Simulation summary

K$_{2}$PuBr$_{6}$ (C2/m) by r2SCAN+rVV10 => magnetisation μ$_{0M}$ 0.15 T
Cs$_{2}$KAm$_{2}$Si$_{4}$O$_{14}$ (Cmmm) by r2SCAN meta-GGA => magnetisation μ$_{0M}$ 0.28 T, spin polarization at the Fermi level 100 %
1T-chromium disulfide by r2SCAN+rVV10 => magnetisation μ$_{0M}$ 0.48 T, spin polarization at the Fermi level 70 %
Ba$_{4}$Bi$_{3}$FeO$_{12}$ (Im$\bar{3}$m) by r2SCAN+U => magnetisation μ$_{0M}$ 0.16 T, spin polarization at the Fermi level -23 %
Tl$_{5}$V$_{3}$Cl$_{12}$ (P$\bar{6}$2m) by r2SCAN+U+rVV10 => magnetisation μ$_{0M}$ 0.18 T, spin polarization at the Fermi level 100 %
La$_{3}$Zn$_{4}$In$_{2}$ (C2/m) by r2SCAN meta-GGA => magnetisation μ$_{0M}$ 0.062 T, spin polarization at the Fermi level 32 %
NaTcF$_{6}$ (R$\bar{3}$) by r2SCAN meta-GGA => magnetisation μ$_{0M}$ 0.20 T
Li$_{4}$Mn$_{3}$Fe$_{3}$Te$_{2}$O$_{16}$ (Cm) by r2SCAN+U => magnetisation μ$_{0M}$ 0.039 T
KBe$_{2}$VF$_{8}$ (R$\bar{3}$) by r2SCAN+U => magnetisation μ$_{0M}$ 0.15 T
Rb$_{3}$Ce$_{3}$PaTe$_{8}$ (R$\bar{3}$m) by r2SCAN+rVV10 => magnetisation μ$_{0M}$ 0.074 T
BaCa$_{4}$ (Immm) by r2SCAN meta-GGA => magnetisation μ$_{0M}$ 0.013 T, spin polarization at the Fermi level 40 %
RbBiMnCl6 (P-31c) by r2SCAN+U+rVV10 => magnetisation μ$_{0M}$ 0.21 T
LaSc$_{3}$ (Imm2) by r2SCAN meta-GGA => magnetisation μ$_{0M}$ 0.066 T, spin polarization at the Fermi level 20 %
FeSn$_{4}$ (I4/mmm) by r2SCAN meta-GGA => magnetisation μ$_{0M}$ 0.17 T, spin polarization at the Fermi level 10 %
LiNpO$_{2}$(AsO$_{4}$) (P$\bar{1}$) by r2SCAN+U => magnetisation μ$_{0M}$ 0.091 T
Ba$_{3}$Mn$_{2}$PuO$_{9}$ (P$\bar{3}$m1) by r2SCAN+U => magnetisation μ$_{0M}$ 0.57 T, spin polarization at the Fermi level 100 %